Simulation summary

tetragonal Hf5Zn3 [P4/mmm, No. 123], -1% biaxial strain in the (001) plane by MACE-MPA-0 (machine-learned potential) => volume 19 Å³ per atom